Simulation summary

With r2SCAN+rVV10, we obtain for orthorhombic PdRuF7 (Cccm, orthorhombic) a cell volume of 554.8 Å³, a number of atoms in the cell of 36 and a volume per atom of 15.41 Å³.

With HSEsol, we obtain for hexagonal K3Zr2Cl9 (P6_3/m, hexagonal) a cell volume (Z = 2) of 801.4 Å³.

Calculations on monoclinic W2Sb3 (C2/m, monoclinic) with PET-MAD-S 1.6 (machine-learned potential) yield a cell volume of 428.8 Å³ and a number of formula units Z of 4.

Calculations on tetragonal ScHfCuZn (P4mm, tetragonal) with PBEsol yield a cell volume (Z = 1) of 68.16 Å³.

Calculations on tetragonal Fe3Rh12Zn (P4/mmm, tetragonal) with r2SCAN yield a cell volume (16 atoms) of 216.2 Å³.

Calculations on rhombohedral ordered GaP0.4As0.4Sb0.2 (R3m, rhombohedral) with GFN1-xTB (tight binding) yield a cell volume (hexagonal axes) of 728.7 Å³, a number of atoms in the cell of 30 and a volume per atom of 24.29 Å³.

Calculations on Sr4ZnHg3O8 (R-3m) with PBEsol yield a cell volume (hexagonal axes) of 947.4 Å³, a number of atoms in the cell of 48 and a volume per atom of 19.74 Å³.

With r2SCAN, we obtain for rhombohedral Ga5Al3P8 (R3m, rhombohedral) a cell volume (hexagonal axes) of 977.8 Å³, a number of formula units Z of 3 and a volume per atom of 20.37 Å³.

With r2SCAN, we obtain for tetragonal LuScNb2Si2 (P4mm, tetragonal) a cell volume of 115.1 Å³, a number of atoms in the cell of 6 and a volume per atom of 19.18 Å³.

With CHGNet 0.3.0+D3(BJ) (machine-learned potential), we obtain for α-cristobalite silica a cell volume of 164.4 Å³, a number of atoms in the cell of 12 and a volume per atom of 13.70 Å³.

Calculations on tetragonal LaOCl (lanthanum oxychloride) (P4/nmm, tetragonal) with WC yield a cell volume (Z = 2) of 114.4 Å³ and a volume per atom of 19.06 Å³.

With PBE, we obtain for orthorhombic ordered GeZr0.5Ti0.5O3 (Pmm2, orthorhombic) a cell volume (10 atoms) of 139.1 Å³ and a volume per atom of 13.91 Å³.

Calculations on D022 VPd3 with MEAM (force field) yield a cell volume (8 atoms) of 116.1 Å³ and a volume per atom of 14.51 Å³.

With vdW-DF3-opt2, we obtain for trigonal lithium hexafluorozirconate a cell volume (Z = 1) of 99.90 Å³.

Calculations on hexagonal Ti4GeC2Bi (P-6m2, hexagonal) with r2SCAN yield a cell volume (Z = 1) of 116.9 Å³.

With MACE-MPA-0 (machine-learned potential), we obtain for PdCuSn (P4/nmm) a cell volume of 102.9 Å³ and a number of atoms in the cell of 6.

Calculations on Sn3O4 (Pbam) with PET-MAD-S 1.6 (machine-learned potential) yield a cell volume of 227.2 Å³ and a number of atoms in the cell of 14.

Calculations on cubic Co3Ni (Pm-3n, cubic) with r2SCAN yield a cell volume (Z = 2) of 86.72 Å³ and a volume per atom of 10.84 Å³.

With r2SCAN, we obtain for LuAcAg2 (Fm-3m) a cell volume (Z = 4) of 428.2 Å³ and a volume per atom of 26.76 Å³.

Calculations on triclinic SiTe2O8 (P-1, triclinic) with HSE06 yield a cell volume of 275.7 Å³, a number of atoms in the cell of 22 and a volume per atom of 12.53 Å³.

With PBEsol, we obtain for α-silver aluminate a cell volume (hexagonal axes) of 132.4 Å³, a number of atoms in the cell of 12 and a volume per atom of 11.03 Å³.

With BLYP, we obtain for PdAg4Cd2Au (R-3m) a cell volume (hexagonal axes, Z = 3) of 472.3 Å³.

With r2SCAN, we obtain for tetragonal LiCa2N8 (P4/mmm, tetragonal) a cell volume of 136.7 Å³ and a number of formula units Z of 1.

Calculations on trigonal BaPtWO6 (P312, trigonal) with PBEsol yield a cell volume (Z = 1) of 136.7 Å³.

Calculations on InAl5 (P4/mmm) with LAK yield a cell volume of 106.3 Å³ and a number of formula units Z of 1.

Calculations on TaMo (Pm-3m) with revTPSS yield a cell volume of 32.92 Å³ and a number of atoms in the cell of 2.

Calculations on monoclinic CaHgAs (C2/m, monoclinic) with r2SCAN yield a cell volume of 308.4 Å³ and a number of formula units Z of 4.

With r2SCAN, we obtain for monoclinic ordered In0.6Al0.4Sb (C2, monoclinic) a cell volume of 654.9 Å³ and a number of atoms in the cell of 20.

Calculations on monoclinic Sr4ZnCdP2As2 (Pm, monoclinic) with HSE06 yield a cell volume of 291.2 Å³ and a number of formula units Z of 1.

Calculations on tetragonal Ti7Sb (I4/mmm, tetragonal) with r2SCAN yield a cell volume of 282.9 Å³ and a number of formula units Z of 2.

With MACE-MPA-0 (machine-learned potential), we obtain for trigonal In3Al3P2Sb4 (P3m1, trigonal) a cell volume (12 atoms) of 353.5 Å³ and a volume per atom of 29.46 Å³.

Calculations on monoclinic BaMnO2 (C2/c, monoclinic) with r2SCAN+U yield a cell volume of 547.8 Å³, a number of atoms in the cell of 32 and a volume per atom of 17.12 Å³.